Simulation summary

Formula, Symmetry, System, Theory, Remark, Result
MgZrN2, R-3m, -, DFT-r2SCAN, -, Zr 4d orbital occupancy per atom 2.1; occupied Zr 4d band centre relative to the VBM -3.08 eV; N 2p orbital occupancy per atom 4.5; occupied N 2p band centre relative to the VBM -2.31 eV
indium orthotantalate, "Cmmm, no. 65", under biaxial strain of +1.5% in the (001) plane, DFT-HSE06, -, calculated bandgap energy 4.03 eV
InSiS₃, "C2/m, no. 12", -, r2SCAN+rVV10, -, electron effective mass m* 0.48 m0
FeNi₅, "Cmmm, no. 65", "(0 1 0)-oriented surface, 20.8 Å thick film", DFT-PBEsol, -, magnetic moment 0.99 Bohr magnetons per atom
Ba2Pt3O8, C2/m, -, r2SCAN with spin–orbit coupling, "The undoped crystal's own electrons and holes change the coefficient by 10 μV/K or more up to 10¹⁸ per cm³ at 900 K, and the second set's often at heavier doping and lower temperature too. Those values hang on the gap, and on giving electrons and holes the same relaxation time. r2SCAN usually makes a gap too narrow. HSE06 gives these bands a gap of 2.56 eV", intrinsic S at T = 600 K (DOS scattering model) 772 uV/K; intrinsic S at T = 900 K (DOS scattering model) 535 uV/K
K₃CaMn₂Cl₉, "P-3m1, no. 164", -, r2SCAN+U+rVV10, -, heat of formation -2.09 eV per atom
AuSbF₆, "R-3, no. 148", -, SevenNet-l3i5 (machine-learned potential), -, bulk modulus 9 GPa
K₃Tm₂BiSe₆, "C2/m, no. 12", -, r2SCAN+rVV10, -, electron DOS mass mde 1.3 m0; effective density of states in the conduction band at 300 K 3.8e+19 cm⁻³; energy of the next conduction band above the lowest one 0.25 eV; effective mass of holes 1.4 m0; effective hole mass for density of states calculations 5.2 m0; effective valence band density of states (300 K) 3e+20 cm⁻³